Simulation summary

orthorhombic Bi2TeO6(010)/tetragonal strontium tungstate (001) heterojunction by r²SCAN+rVV10 with HSE06 band edges → valence offset (film less substrate) 1.06 eV, conduction offset (film less substrate) -1.92 eV
CaCoO8P2 in C2/m by r²SCAN+U → plasma frequency 1.03 eV, rms Fermi velocity 1.37 ×10⁵ m/s, resistivity times mean free path 71.8 ×10⁻¹⁶ Ω m², lowest plasma frequency 0.57 eV, highest plasma frequency 1.23 eV, resistivity times mean free path along best axis 54.9 ×10⁻¹⁶ Ω m²
La2MgSe5Zn in Cmc2_1, (010) slab, Se termination above Mg by r²SCAN → theoretical gap at face 1.37 eV
Ag2InMg2 in P4/mbm by GGA-PBEsol (remark: doubtful) → density of states within about 0.2 eV of the Fermi level 0.233 states/eV per atom
BaF6Mo in P-1 by r²SCAN+U → rms displacement along one axis at 0 K (Ba) 0.040 Å, rms displacement along one axis at 0 K (Mo) 0.037 Å, rms displacement along one axis at 0 K (F) 0.068 Å
La5AgS8 in I-4 by r²SCAN → electron mass (in the ab plane) 0.77 m_e, electron mass (along c) 1.6 m_e
Ag2F3 in R-3c by r²SCAN → absorption of a small sphere in water (400 to 700 nm) 6.7 μm²/μm³, absorption of a small sphere in water (700 to 1350 nm) 28 μm²/μm³
Ba5C2F2 in C2/m by r²SCAN → density 4.15 g/cm³, cohesive energy 4.33 eV/atom, states at Fermi level 0.33 per eV per atom
Ca3Hf4Sb8Sr in R-3m by DFT-LDA (remark: doubtful: it includes the strain energy of another functional's geometry) → energy of formation -0.8 eV/atom
Ru2S3Se in P2_1, (010) slab, SeS termination above 2 Ru, from the bulk band edges by r²SCAN → surface electron affinity 4.6 eV
Al3GaGe2Rb4Si2 in Imm2 by r²SCAN → density 3.153 g/cm³, mean distance to the nearest neighbour 2.901 Å, lattice constant a 4.260 Å, lattice constant b 23.27 Å, lattice constant c 7.373 Å, mean distance from Ga to its 3 nearest neighbours 2.455 Å
α-mercurous molybdate by r²SCAN+rVV10 → rms displacement at 298 K (O, a) 0.125 Å, rms displacement at 298 K (O, b) 0.116 Å, rms displacement at 298 K (O, c) 0.128 Å
CaMg(TeO3)2 in C2/c by r²SCAN → isochoric specific heat at 298 K 0.468 J/(g K)
Fe2MnGa in Fm-3m by HSE06+D3 → volume 13 Å³/atom
NNaSn in P6_3mc by r²SCAN, of the electrons alone, at long wavelengths → birefringence 0.639, refractive index 2.728
OSn2Zr6 in P4/mnc by r²SCAN → bulk modulus 123 GPa